| crystal | symmetry | functional | result |
|---|---|---|---|
| tetragonal La₆Sn₃O₂ | I4/mmm, no. 139 | MACE-MPA-0 (machine-learned potential) | cell volume (22 atoms) 644.9 Å³; volume per atom 29.31 Å³ |
| Nb3Zn | Pmm2 | MACE-MPA-0 (machine-learned potential) | cell volume 69.61 Å³; number of atoms in the cell 4; volume per atom 17.40 Å³ |
| Sr5Ir3O12 | P-62m | r2SCAN | cell volume 276.8 Å³; number of formula units Z 1 |
| trigonal CsTl₂Cl₃ | P3̄m1, no. 164 | PBE | cell volume (6 atoms) 200.5 Å³ |